Formula, Symmetry, Case, Method, Remark, Result
LiCa2C3H, P4/mbm, "point defect P(C), site 4g at 0.36 0.86 0, in the growth that favours it most", r²SCAN with HSE06 band edges, -, formation energy with Fermi level at valence band top (charge +1) 1.58 eV; formation energy with Fermi level at valence band top (charge -1) 3.16 eV
monoclinic dysprosium(III) oxide, -, "point defect O(i), in the growth that favours it most", r²SCAN with HSE06 band edges, further charges may be stable, formation energy with Fermi level at valence band top (charge 0) 1.69 eV; formation energy with Fermi level at valence band top (charge -1) 4.09 eV; formation energy with Fermi level at valence band top (charge -2) 6.37 eV
CuAlTe2 (copper aluminum telluride), I-42d, "point defect Te(Al), in the growth that favours it most", r²SCAN+rVV10 with HSE06 band edges, -, formation energy with Fermi level at valence band top (charge +1) 1.04 eV; formation energy with Fermi level at valence band top (charge 0) 1.58 eV; formation energy with Fermi level at valence band top (charge -1) 2.58 eV; formation energy with Fermi level at valence band top (charge -2) 4.06 eV; formation energy with Fermi level at valence band top (charge -3) 5.85 eV
antifluorite dipotassium telluride, -, "point defect Br(Te), in the growth that favours it most", r²SCAN+rVV10 with HSE06 band edges, -, formation energy with Fermi level at valence band top (charge +1) -1.89 eV; formation energy with Fermi level at valence band top (charge 0) 0.96 eV
CsTeSe3, P21/c, "point defect I(Se), site 4e at 0.35 0.01 0.71, in the growth that favours it most", r²SCAN+rVV10 with HSE06 band edges, -, formation energy with Fermi level at valence band top (charge +1) 0.88 eV; formation energy with Fermi level at valence band top (charge -1) 1.71 eV
DyNiBi, F-43m, "C on Bi's site, in the growth that favours it most", r²SCAN with HSE06 band edges, -, formation energy with Fermi level at valence band top (charge +1) 3.45 eV; formation energy with Fermi level at valence band top (charge 0) 3.18 eV; formation energy with Fermi level at valence band top (charge -1) 3.19 eV
Li2CdSnS4, Pmn21, "point defect V(S), site 2a at 0 0.68 0.63, in the growth that favours it most", r²SCAN with HSE06 band edges, further charges may be stable, formation energy with Fermi level at valence band top (charge +2) -1.15 eV; formation energy with Fermi level at valence band top (charge +1) 0.04 eV; formation energy with Fermi level at valence band top (charge 0) 1.08 eV; formation energy with Fermi level at valence band top (charge -1) 4.38 eV; formation energy with Fermi level at valence band top (charge -2) 7.91 eV
TeSe, P1, "Sb on Se's site, site 1a at 0.73 0.77 0.84, in the growth that favours it most", r²SCAN+rVV10 with HSE06 band edges, further charges may be stable, formation energy with Fermi level at valence band top (charge 0) 1.14 eV; formation energy with Fermi level at valence band top (charge -1) 1.14 eV
zinc-blende aluminium phosphide, F-43m, "point defect Si(Al), in the growth that favours it most", r²SCAN with HSE06 band edges, further charges may be stable, formation energy with Fermi level at valence band top (charge +1) -1.26 eV
AgMg2GaTe4, I-42m, "point defect Ni(Mg), in the growth that favours it most", r²SCAN+rVV10 with HSE06 band edges, -, formation energy with Fermi level at valence band top (charge +2) 1.05 eV; formation energy with Fermi level at valence band top (charge +1) 0.55 eV; formation energy with Fermi level at valence band top (charge 0) 0.77 eV; formation energy with Fermi level at valence band top (charge -1) 2.10 eV; formation energy with Fermi level at valence band top (charge -2) 4.38 eV
zinc-blende AlAs, F-43m, "N on As's site, in the growth that favours it most", r²SCAN with HSE06 band edges, -, formation energy with Fermi level at valence band top (charge 0) 2.15 eV; formation energy with Fermi level at valence band top (charge -1) 4.43 eV; formation energy with Fermi level at valence band top (charge -2) 7.25 eV
GaO (gallium(II) oxide), P41212, "point defect V(O), in the growth that favours it most", r²SCAN with HSE06 band edges, -, formation energy with Fermi level at valence band top (charge -4) 19.30 eV
NaYRuH6, F-43m, "point defect V(Y), in the growth that favours it most", r²SCAN with HSE06 band edges, further charges may be stable, formation energy with Fermi level at valence band top (charge -3) 13.86 eV
Bi4V2O11, P-1, "point defect v(O), site 2i at 0.44 0.81 0.14, in the growth that favours it most", r²SCAN with HSE06 band edges, further charges may be stable, formation energy with Fermi level at valence band top (charge +2) -3.61 eV; formation energy with Fermi level at valence band top (charge +1) -1.39 eV
Zn2TeSe, I-42d, "point defect Li(Zn), in the growth that favours it most", r²SCAN+rVV10 with HSE06 band edges, -, formation energy with Fermi level at valence band top (charge 0) 1.10 eV; formation energy with Fermi level at valence band top (charge -1) 1.15 eV
MgCoBO4, Pnma, "point defect Mg(Co), in the growth that favours it most", r²SCAN with HSE06 band edges, further charges may be stable, formation energy with Fermi level at valence band top (charge -1) 2.84 eV
Li5TlO4, P42/nmc, "Cl on O's site, site 8g at 0.25 0.64 0.02, in the growth that favours it most", r²SCAN with HSE06 band edges, further charges may be stable, formation energy with Fermi level at valence band top (charge +1) -1.07 eV
SrCa3Hf4O12, Pm, "point defect F(O), site 1b at 0.09 0.5 0.49, in the growth that favours it most", r²SCAN with HSE06 band edges, -, formation energy with Fermi level at valence band top (charge +1) -4.13 eV; formation energy with Fermi level at valence band top (charge -1) 7.85 eV
GeSiS4, I-4, "point defect Al(Si), in the growth that favours it most", r²SCAN with HSE06 band edges, further charges may be stable, formation energy with Fermi level at valence band top (charge +1) 1.00 eV; formation energy with Fermi level at valence band top (charge 0) 1.24 eV; formation energy with Fermi level at valence band top (charge -1) 2.14 eV
CsSi(P2O7)F, P21, "point defect F(O), site 2a at 0.3 0.39 0.41, in the growth that favours it most", r²SCAN with HSE06 band edges, -, formation energy with Fermi level at valence band top (charge +1) -2.63 eV; formation energy with Fermi level at valence band top (charge 0) 2.22 eV; formation energy with Fermi level at valence band top (charge -1) 5.99 eV
In3AlO6, R-3, "point defect V(Al), site 3a at 0 0 0, in the growth that favours it most", r²SCAN with HSE06 band edges, further charges may be stable, formation energy with Fermi level at valence band top (charge +2) 4.76 eV; formation energy with Fermi level at valence band top (charge +1) 5.32 eV; formation energy with Fermi level at valence band top (charge 0) 6.68 eV; formation energy with Fermi level at valence band top (charge -2) 9.79 eV; formation energy with Fermi level at valence band top (charge -3) 11.97 eV
TlHCO2 (thallium(I) formate), Pnna, "point defect N(O), in equilibrium with the phases into which the crystal would decompose", r²SCAN with HSE06 band edges, -, formation energy with Fermi level at valence band top (charge +1) 1.83 eV; formation energy with Fermi level at valence band top (charge 0) 2.82 eV; formation energy with Fermi level at valence band top (charge -1) 4.64 eV
3C-carborundum, F-43m, "point defect N(i), in the growth that favours it most", r²SCAN with HSE06 band edges, -, formation energy with Fermi level at valence band top (charge +2) 4.20 eV; formation energy with Fermi level at valence band top (charge +1) 4.75 eV; formation energy with Fermi level at valence band top (charge 0) 6.32 eV; formation energy with Fermi level at valence band top (charge -1) 8.37 eV
Sr2Ge2Se5, P21/c, "point defect P(Se), site 4e at 0.1 0.09 0.94, in the growth that favours it most", r²SCAN+rVV10 with HSE06 band edges, -, formation energy with Fermi level at valence band top (charge +1) 0.04 eV; formation energy with Fermi level at valence band top (charge -1) 1.95 eV
rutile stannic oxide, P42/mnm, "point defect Pd(Sn), in the growth that favours it most", r²SCAN with HSE06 band edges, further charges may be stable, formation energy with Fermi level at valence band top (charge +1) 0.41 eV; formation energy with Fermi level at valence band top (charge 0) 1.15 eV; formation energy with Fermi level at valence band top (charge -1) 4.25 eV
Li2SnSe3, Cc, "interstitial H, in the growth that favours it most", r²SCAN+rVV10 with HSE06 band edges, -, formation energy with Fermi level at valence band top (charge +1) 0.06 eV; formation energy with Fermi level at valence band top (charge -1) 3.32 eV
Ag2ZnSnS4, I-42m, "Sn on Zn's site, in the growth that favours it most", r²SCAN with HSE06 band edges, -, formation energy with Fermi level at valence band top (charge +2) -0.46 eV; formation energy with Fermi level at valence band top (charge 0) 0.94 eV
BaSnS3, Pnma, "point defect S(i), in the growth that favours it most", r²SCAN+rVV10 with HSE06 band edges, -, formation energy with Fermi level at valence band top (charge +2) 0.44 eV; formation energy with Fermi level at valence band top (charge +1) 0.73 eV; formation energy with Fermi level at valence band top (charge 0) 1.61 eV
Ga3AlP4, P-43m, "point defect Fe(Ga), in the growth that favours it most", r²SCAN with HSE06 band edges, -, formation energy with Fermi level at valence band top (charge +2) 2.48 eV; formation energy with Fermi level at valence band top (charge +1) 1.79 eV; formation energy with Fermi level at valence band top (charge 0) 1.57 eV; formation energy with Fermi level at valence band top (charge -1) 2.62 eV; formation energy with Fermi level at valence band top (charge -2) 4.79 eV
Be2SnGeAs4, I-4, "point defect Li(Be), site 2c at 0 0.5 0.25, in the growth that favours it most", r²SCAN with HSE06 band edges, -, formation energy with Fermi level at valence band top (charge 0) 0.99 eV; formation energy with Fermi level at valence band top (charge -1) 1.02 eV
rhombohedral antimony tritelluride, R-3m, "point defect V(Te), site 6c at 0 0 0.21, in the growth that favours it most", r²SCAN+rVV10 with HSE06 band edges, further charges may be stable, formation energy with Fermi level at valence band top (charge +2) 1.01 eV; formation energy with Fermi level at valence band top (charge 0) 1.22 eV
Zn3Mo2O9, P21/m, "Zn vacancy, site 2e at 0.1 0.25 0.76, in the growth that favours it most", r²SCAN with HSE06 band edges, -, formation energy with Fermi level at valence band top (charge +2) 2.54 eV; formation energy with Fermi level at valence band top (charge +1) 2.59 eV; formation energy with Fermi level at valence band top (charge -1) 4.79 eV; formation energy with Fermi level at valence band top (charge -2) 6.53 eV